Computed values

amorphous Si87Sr13 oxynitride with 67% N by r2SCAN+rVV10 (remark: a learned potential made the glass; this method failed its lab check; its conductivities tend to be low) -> vibrational thermal conductivity at 100 K in the Allen–Feldman model 0.390 W/(m K), vibrational thermal conductivity at 150 K in the Allen–Feldman model 0.605 W/(m K), vibrational thermal conductivity at 200 K in the Allen–Feldman model 0.768 W/(m K), vibrational thermal conductivity at 250 K in the Allen–Feldman model 0.891 W/(m K), vibrational thermal conductivity at 400 K in the Allen–Feldman model 1.11 W/(m K), vibrational thermal conductivity at 500 K in the Allen–Feldman model 1.19 W/(m K)
amorphous In$_{2}$O$_{3}$-ZnO-Ga$_{2}$O$_{3}$-SiO$_{2}$ (29 mol% ZnO, 9.7 mol% SiO$_{2}$ and 8.9 mol% Ga$_{2}$O$_{3}$, balance In$_{2}$O$_{3}$) by r2SCAN+rVV10 (remark: a learned potential made the glass; this method failed its lab check; its conductivities tend to be low) -> vibrational thermal conductivity at 600 K in the Allen–Feldman model 0.874 W/(m K)
amorphous Si$_{0.65}$Al$_{0.3}$Y$_{0.05}$O$_{0.64}$N$_{0.79}$ by r2SCAN+rVV10 (remark: a learned potential made the glass; this method failed its lab check; its conductivities tend to be low) -> vibrational thermal conductivity at 100 K in the Allen–Feldman model 0.459 W/(m K), vibrational thermal conductivity at 150 K in the Allen–Feldman model 0.717 W/(m K), vibrational thermal conductivity at 200 K in the Allen–Feldman model 0.913 W/(m K), vibrational thermal conductivity at 250 K in the Allen–Feldman model 1.06 W/(m K), vibrational thermal conductivity at 400 K in the Allen–Feldman model 1.32 W/(m K), vibrational thermal conductivity at 500 K in the Allen–Feldman model 1.41 W/(m K)
amorphous Zr$_{0.37}$La$_{0.36}$Hf$_{0.27}$O$_{1.56}$N$_{0.17}$ by r2SCAN+rVV10 (remark: a learned potential made the glass; this method failed its lab check; its conductivities tend to be low) -> vibrational thermal conductivity at 600 K in the Allen–Feldman model 0.889 W/(m K)
amorphous Se$_{60}$As$_{25}$Te$_{15}$ by r2SCAN+rVV10 (remark: a learned potential made the glass; this method failed its lab check; its conductivities tend to be low) -> vibrational thermal conductivity at 600 K in the Allen–Feldman model 0.145 W/(m K)
amorphous Te$_{61}$Se$_{15}$Sb$_{14}$Si$_{10}$ by r2SCAN+rVV10 (remark: a learned potential made the glass; this method failed its lab check; its conductivities tend to be low) -> vibrational thermal conductivity at 600 K in the Allen–Feldman model 0.133 W/(m K)
amorphous C69H13Si11O7 at 2.649 g/cm³ by r2SCAN+rVV10 (remark: a learned potential made the glass; this method failed its lab check; its conductivities tend to be low) -> vibrational thermal conductivity at 100 K in the Allen–Feldman model 0.386 W/(m K), vibrational thermal conductivity at 150 K in the Allen–Feldman model 0.673 W/(m K), vibrational thermal conductivity at 200 K in the Allen–Feldman model 0.936 W/(m K), vibrational thermal conductivity at 250 K in the Allen–Feldman model 1.16 W/(m K), vibrational thermal conductivity at 400 K in the Allen–Feldman model 1.62 W/(m K), vibrational thermal conductivity at 500 K in the Allen–Feldman model 1.79 W/(m K)
amorphous MgO-doped SiO$_{2}$ (6 mol% MgO) by r2SCAN+rVV10 (remark: a learned potential made the glass; this method failed its lab check; its conductivities tend to be low) -> vibrational thermal conductivity at 600 K in the Allen–Feldman model 1.10 W/(m K)
amorphous Sn$_{0.57}$In$_{0.35}$Zn$_{0.08}$O$_{1.745}$ by r2SCAN+rVV10 (remark: a learned potential made the glass; this method failed its lab check; its conductivities tend to be low) -> vibrational thermal conductivity at 100 K in the Allen–Feldman model 0.448 W/(m K), vibrational thermal conductivity at 150 K in the Allen–Feldman model 0.592 W/(m K), vibrational thermal conductivity at 200 K in the Allen–Feldman model 0.692 W/(m K), vibrational thermal conductivity at 250 K in the Allen–Feldman model 0.761 W/(m K), vibrational thermal conductivity at 400 K in the Allen–Feldman model 0.869 W/(m K), vibrational thermal conductivity at 500 K in the Allen–Feldman model 0.902 W/(m K)
amorphous Se$_{49}$S$_{29}$As$_{22}$ by r2SCAN+rVV10 (remark: a learned potential made the glass; this method failed its lab check; its conductivities tend to be low) -> vibrational thermal conductivity at 600 K in the Allen–Feldman model 0.135 W/(m K)
amorphous Se$_{71}$Ge$_{23}$Si$_{6}$ by r2SCAN+rVV10 (remark: a learned potential made the glass; this method failed its lab check; its conductivities tend to be low) -> vibrational thermal conductivity at 600 K in the Allen–Feldman model 0.139 W/(m K)
amorphous Al$_{2}$O$_{3}$-SiO$_{2}$ (38.9 mol% Al$_{2}$O$_{3}$, balance SiO$_{2}$) by r2SCAN+rVV10 (remark: a learned potential made the glass; this method failed its lab check; its conductivities tend to be low) -> vibrational thermal conductivity at 100 K in the Allen–Feldman model 0.474 W/(m K), vibrational thermal conductivity at 150 K in the Allen–Feldman model 0.705 W/(m K), vibrational thermal conductivity at 200 K in the Allen–Feldman model 0.875 W/(m K), vibrational thermal conductivity at 250 K in the Allen–Feldman model 1.00 W/(m K), vibrational thermal conductivity at 400 K in the Allen–Feldman model 1.22 W/(m K), vibrational thermal conductivity at 500 K in the Allen–Feldman model 1.29 W/(m K)
amorphous Ge34Se51Te15 by r2SCAN+rVV10 (remark: a learned potential made the glass; this method failed its lab check; its conductivities tend to be low) -> vibrational thermal conductivity at 100 K in the Allen–Feldman model 0.131 W/(m K), vibrational thermal conductivity at 150 K in the Allen–Feldman model 0.140 W/(m K), vibrational thermal conductivity at 200 K in the Allen–Feldman model 0.144 W/(m K), vibrational thermal conductivity at 250 K in the Allen–Feldman model 0.145 W/(m K), vibrational thermal conductivity at 400 K in the Allen–Feldman model 0.148 W/(m K), vibrational thermal conductivity at 500 K in the Allen–Feldman model 0.148 W/(m K)
amorphous Ge33As17Te50 by r2SCAN+rVV10 (remark: a learned potential made the glass; this method failed its lab check; its conductivities tend to be low) -> vibrational thermal conductivity at 600 K in the Allen–Feldman model 0.146 W/(m K)
amorphous Ta39Nb31Hf18Ge12 oxide by r2SCAN+rVV10 (remark: a learned potential made the glass; this method failed its lab check; its conductivities tend to be low) -> vibrational thermal conductivity at 600 K in the Allen–Feldman model 0.770 W/(m K)
amorphous ZnO-SiO$_{2}$-WO$_{3}$ (20 mol% SiO$_{2}$ and 20 mol% WO$_{3}$, balance ZnO) by r2SCAN+rVV10 (remark: a learned potential made the glass; this method failed its lab check; its conductivities tend to be low) -> vibrational thermal conductivity at 600 K in the Allen–Feldman model 0.679 W/(m K)